First-principles data

At the G₀W₀@r2SCAN level, MgZnSnO4 (space group P4122) shows a calculated minimum direct gap minus fundamental gap from G0W0, excluding exciton binding of 0.17 eV.